* tetragonal Co2H in I4_1/amd: r2SCAN meta-GGA volume 7.7 A^3/atom
* tetragonal TaTiSb in I4/mmm: DFT (PBE) incompressibility 126 GPa